Computed values

With r2SCAN, we obtain for a (010)-oriented surface of MnS2 in Pnnm (top layer S, then Mn) a work function Φ of 5.9 eV.

With r²SCAN+U+rVV10, we obtain for Cr(SO4)2 in C2/m a saturation magnetisation μ_0M_s of 0.17 T and a spin polarization P at the Fermi energy of 100 %.